r2SCAN predicts that Ba2PbO3 (P-1) has an effective mass of electrons of 1.00 m₀. r2SCAN gives LiSi2N3 (Cmc21) a calculated energy gap of the non-polar reference of 3.93 eV. r2SCAN gives RhPd₃Pt₄ (I4/mmm, #139) a N(E_F) including spin-orbit coupling of 1.56 per eV per atom. HSE06 gives MgCu4Tl (F-43m) an electronic DOS in a window of about ±0.2 eV centered on the Fermi energy of 0.381 states/eV per atom. r2SCAN gives trechmannite (AgAsS₂) (T = 300 K) a grain-interior phonon thermal conductivity parallel to a at 100 nm grain size of 0.56 W/m·K, a b-axis lattice thermal conductivity of a single 100 nm grain of 0.56 W/m·K and a phonon thermal conductivity in the c direction inside one 100 nm grain of 0.35 W/m·K. r²SCAN+rVV10 shifted to the HSE06 gap gives LiBaYBr₆ (P3̄1c, #163) a direct absorption onset at α = 1 μm⁻¹ of 5.68 eV, a calculated onset energy in excess of the band gap E_g of 0.08 eV, a direct absorption onset at α = 10 μm⁻¹ of 5.79 eV, a linear absorption coefficient (direct transitions, 589 nm) of 0.00 per μm and a η_max of an ideal 0.5 μm thick solar cell (direct transitions only) of 0.0 %. optB88-vdW gives Heusler ScPd₂In (at the lattice parameters of TiPd₂In) an electronic DOS in a window of about ±0.2 eV centered on the Fermi energy of 0.495 states/eV per atom and an average Fermi velocity of 6.408 10⁵ m/s. HSE06 with spin–orbit coupling predicts that Al0.1875Ga0.8125N/Al0.5Ga0.5N on Al0.1875Ga0.8125N(10−10) has a conduction-band offset (Al₀.₅Ga₀.₅N minus Al₀.₁₈₇₅Ga₀.₈₁₂₅N) of 0.325 eV, a calculated bandgap of Al₀.₁₈₇₅Ga₀.₈₁₂₅N of 3.62 eV and a calculated bandgap of Al₀.₅Ga₀.₅N of 4.11 eV. r2SCAN predicts that La₂Cu₃Zn₂ (C2/m, #12) has a 3d-projected electron count per Zn site in the occupied bands of 9.9 and a centre of gravity of the occupied Zn 3d states with respect to the Fermi energy of -7.50 eV. r²SCAN+rVV10 gives the (110) surface of LiBeSb (F-43m) an E_surf of 0.92 J/m2. r²SCAN+D3(BJ) predicts that ScSbSe₃ (P2₁/m, #11) has a length of lattice vector a of 6.996 angstrom, a unit-cell edge length b of 3.885 angstrom, a unit cell dimension c of 9.637 angstrom, a crystal density of 5.117 g/cc, a mean nearest-neighbour distance of 2.674 angstrom and a lattice parameter β (conventional cell) of 90.02 deg. r²SCAN+rVV10 predicts that CuInAt₄ (I4̄, #82) has a 3d-projected electron count per Cu site in the occupied bands of 9.9, an occupied Cu 3d band center relative to the valence band maximum of -1.18 eV, a 5s-projected electron count per In site in the occupied bands of 1.2, an occupied In 5s band center relative to the valence band maximum of -5.92 eV, a 5p-projected electron count per In site in the occupied bands of 1.6 and an occupied In 5p band center relative to the valence band maximum of -4.92 eV.